Calculated properties

Na2CdO2 (space group C2/c)
functional: r2SCAN+U
magnetic moment: 0.00 μB/formula unit

LaOF (space group P-62m)
functional: r²SCAN
magnetic moment: 0.00 μB/formula unit

cubic MnFe2Ga (space group Fm-3m)
functional: r²SCAN
remark: not the ground state
magnetic moment: 6.48 μB/formula unit

sylvanite AgAuTe4
functional: PBE
magnetic moment: 0.00 μB/formula unit

VSn4Te10 (space group P-3m1)
functional: HSEsol
remark: another spin order may be lower
magnetic moment: 2.43 μB/formula unit

orthorhombic V3BC2 (space group Cmcm)
functional: r²SCAN
magnetic moment: 0.00 μB/formula unit

tetragonal ZnSnBi2 (space group I-42d)
functional: r2SCAN+rVV10
magnetic moment: 0.00 μB/formula unit

monoclinic RuNbO5 (space group C2)
functional: r2SCAN+rVV10
magnetic moment: 0.00 μB/formula unit

tetragonal BaCdBi2 (space group I4/mmm)
functional: r²SCAN
magnetic moment: 0.00 μB/formula unit

Co2Ag3Cu11 (space group P3m1)
functional: PBEsol
remark: another spin order may be lower
magnetic moment: 3.12 μB/formula unit

orthorhombic CaMgAl (space group Imma)
functional: r²SCAN
magnetic moment: 0.00 μB/formula unit

orthorhombic YMgScSe4 (space group Imma)
functional: r²SCAN
magnetic moment: 0.00 μB/formula unit

hexagonal Mg2PrCu9 (space group P63/mmc)
functional: LDA
remark: other calculations of this phase find no net moment
magnetic moment: 2.24 μB/formula unit

monoclinic Pd5Te2 (space group C2/c)
functional: r²SCAN
magnetic moment: 0.00 μB/formula unit

hexagonal Sc2Hf4Al3 (space group P63/mcm)
functional: PBEsol
remark: the magnetic order is undecided
magnetic moment: 0.38 μB/formula unit

tetragonal UPd2Sn2 (space group I4/mmm)
functional: LDA
magnetic moment: 0.00 μB/formula unit

KAuTe (space group P63/mmc)
functional: r²SCAN
magnetic moment: 0.00 μB/formula unit

cubic Na3B3Te2O12 (space group Ia-3d)
functional: r²SCAN
magnetic moment: 0.00 μB/formula unit

orthorhombic LiCaP (space group Pnma)
functional: PBE
magnetic moment: 0.00 μB/formula unit

monoclinic Zr6Ga2FeN3 (space group C2/m)
functional: r2SCAN+rVV10
remark: another spin order may be lower
magnetic moment: 1.75 μB/formula unit

cubic LiAuZn2 (space group Fm-3m)
functional: BEEF-vdW
magnetic moment: 0.00 μB/formula unit

cubic HgCdIn4Se8 (space group F-43m)
functional: r2SCAN+rVV10
magnetic moment: 0.00 μB/formula unit

cubic Cr3Co (space group Pm-3n)
functional: PBEsol
magnetic moment: 1.33 μB/formula unit

rhombohedral Sc2Se3 (space group R-3c)
functional: r2SCAN+rVV10
magnetic moment: 0.00 μB/formula unit